First-principles data

According to r2SCAN, ScGeTaO6 [P42nm] (remark: signs depend on the cell's orientation) has an electronic contribution to the electro-optic coefficient r33 of 0.77 pm/V, an electronic contribution to the electro-optic coefficient r13 of 0.26 pm/V and an electronic contribution to the electro-optic coefficient r51 of 0.23 pm/V.
At the r2SCAN level, Ge2B2O5 [P1] (remark: signs depend on the cell's orientation) shows an electronic contribution to the electro-optic coefficient r11 of -0.27 pm/V, an electronic contribution to the electro-optic coefficient r23 of -0.03 pm/V, an electronic contribution to the electro-optic coefficient r21 of 0.43 pm/V, an electronic contribution to the electro-optic coefficient r33 of 0.31 pm/V, an electronic contribution to the electro-optic coefficient r32 of 0.04 pm/V and an electronic contribution to the electro-optic coefficient r52 of -0.22 pm/V.
At the r2SCAN level, CuAu-ordered InGaP2 (remark: signs depend on the cell's orientation) shows an electronic contribution to the electro-optic coefficient r51 of 2.46 pm/V and an electronic contribution to the electro-optic coefficient r13 of 2.48 pm/V.
At the r2SCAN level, cubic yttrium oxide fluoride [F-43m] (remark: signs depend on the cell's orientation) shows an electronic contribution to the electro-optic coefficient r41 of -2.08 pm/V.
At the r2SCAN level, NaVO2F2 [P21] (remark: signs depend on the cell's orientation) shows an electronic contribution to the electro-optic coefficient r22 of 7.88 pm/V, an electronic contribution to the electro-optic coefficient r12 of 0.62 pm/V, an electronic contribution to the electro-optic coefficient r61 of 0.35 pm/V, an electronic contribution to the electro-optic coefficient r52 of -0.21 pm/V, an electronic contribution to the electro-optic coefficient r32 of -0.49 pm/V and an electronic contribution to the electro-optic coefficient r43 of -0.32 pm/V.
According to r2SCAN and r2SCAN+rVV10, MgHgSeS [R3m] (remark: signs depend on the cell's orientation) has an electronic contribution to the electro-optic coefficient r22 of -3.68 pm/V, an electronic contribution to the electro-optic coefficient r33 of 5.46 pm/V, an electronic contribution to the electro-optic coefficient r51 of 2.11 pm/V and an electronic contribution to the electro-optic coefficient r13 of 1.81 pm/V.
At the r2SCAN level, ZrNiGe half-Heusler (remark: signs depend on the cell's orientation) shows an electronic contribution to the electro-optic coefficient r41 of 2.04 pm/V.
At the r2SCAN and r2SCAN+rVV10 level, wurtzite magnesium selenide (remark: signs depend on the cell's orientation) shows an electronic contribution to the electro-optic coefficient r33 of -0.29 pm/V, an electronic contribution to the electro-optic coefficient r13 of 0.35 pm/V and an electronic contribution to the electro-optic coefficient r51 of 0.34 pm/V.
According to r2SCAN, AgCu2PS4 [I-42m] (remark: signs depend on the cell's orientation) has an electronic contribution to the electro-optic coefficient r41 of 1.59 pm/V and an electronic contribution to the electro-optic coefficient r63 of 1.58 pm/V.
At the r2SCAN level, CaSbF5 [Cc] (remark: signs depend on the cell's orientation) shows an electronic contribution to the electro-optic coefficient r42 of 0.34 pm/V, an electronic contribution to the electro-optic coefficient r33 of 0.38 pm/V, an electronic contribution to the electro-optic coefficient r62 of -0.01 pm/V, an electronic contribution to the electro-optic coefficient r53 of -0.37 pm/V, an electronic contribution to the electro-optic coefficient r23 of 0.33 pm/V and an electronic contribution to the electro-optic coefficient r11 of 0.50 pm/V.
At the r2SCAN level, Al2CS [I-42d] (remark: signs depend on the cell's orientation) shows an electronic contribution to the electro-optic coefficient r63 of 0.95 pm/V and an electronic contribution to the electro-optic coefficient r41 of 1.00 pm/V.
According to r2SCAN and r2SCAN+rVV10, tellurium disulfide (TeS2) [C2] (remark: signs depend on the cell's orientation) has an electronic contribution to the electro-optic coefficient r22 of -10.7 pm/V, an electronic contribution to the electro-optic coefficient r61 of 5.39 pm/V, an electronic contribution to the electro-optic coefficient r12 of 7.24 pm/V, an electronic contribution to the electro-optic coefficient r43 of -2.68 pm/V, an electronic contribution to the electro-optic coefficient r32 of -1.99 pm/V and an electronic contribution to the electro-optic coefficient r63 of 1.60 pm/V.